Simulation summary

Task: estimate the PBEsol+DMFT result for Ta5Co (C2/m).
Answer: γ_el 10.938 mJ/(mol K²)

Q: What does PBEsol+DMFT give for RhAlCu2 (Pmm2)?
A: The γ_el is 4.400 mJ/(mol K²).

Q: What does PBEsol+DMFT give for TiZrSeTe3 (P3m1)?
A: The γ_el is 3.924 mJ/(mol K²).

Task: estimate the PBEsol+DMFT result for Sc2Ru3Ir (R-3m).
Answer: γ_el 13.998 mJ/(mol K²)

Task: estimate the PBEsol+DMFT result for a (110)-oriented MoCo8 surface (I4/mmm) (film 15.8 angstroms in thickness).
Answer: γ_el 92.79 mJ/(mol K²)

Q: What does PBEsol+DMFT give for Nb2VN3 (Amm2)?
A: The γ_el is 2.214 mJ/(mol K²).

Task: estimate the PBEsol+DMFT result for Ti2MnIr2PdAl2 (P-4m2) (+0.8% biaxial strain in the (001) plane).
Answer: γ_el 8.064 mJ/(mol K²)

Task: estimate the PBEsol+DMFT result for SrIrNiZn (R3m).
Answer: γ_el 7.280 mJ/(mol K²)

Q: What does PBEsol+DMFT give for Co2Pt3Ni (P1)?
A: The γ_el is 129.84 mJ/(mol K²).

Q: What does PBEsol+DMFT give for ZrTi2WC4 (C2/m)?
A: The γ_el is 5.920 mJ/(mol K²).

Q: What does PBEsol+DMFT give for HfV2PtS8 (C2/m) (in the unit cell of HfSn2PtS8)?
A: The γ_el is 56.30 mJ/(mol K²).

Task: estimate the PBEsol+DMFT result for BaIrRhGa5 (C2/m).
Answer: γ_el 7.344 mJ/(mol K²)

Task: estimate the PBEsol+DMFT result for VWCN (Amm2).
Answer: γ_el 1.396 mJ/(mol K²)

Task: estimate the PBEsol+DMFT result for Ni4Pt4Cu (I4/mmm) (ε_biax = -1.5% in the (110) plane).
Answer: γ_el 73.521 mJ/(mol K²)

Task: estimate the PBEsol+DMFT result for Nb2W3 (R-3m).
Answer: γ_el 5.885 mJ/(mol K²)

Task: estimate the PBEsol+DMFT result for CoIn2 (Fm-3m).
Answer: γ_el 9.369 mJ/(mol K²)